At the r2SCAN+U level, RbPu2Br5 (space group I4/mcm) shows a theoretical direct gap E_g^dir of 0.36 eV and a theoretical electronic band gap E_g with SOC included of 0.06 eV.

At the HSE06 level, the calcium silver arsenide CaAgAs (space group P6_3/mmc, No. 194) shows a theoretical direct gap E_g^dir of 0.31 eV, a theoretical electronic band gap E_g with SOC included of 0.24 eV and a theoretical direct band gap with SOC of 0.24 eV.

At the r²SCAN level, Li3YS3 (space group R-3) shows a theoretical direct gap E_g^dir of 3.71 eV.

At the HSE06 level, Ba3Fe2O5Br2 (space group I2_13, No. 199) shows a theoretical direct gap E_g^dir of 4.48 eV.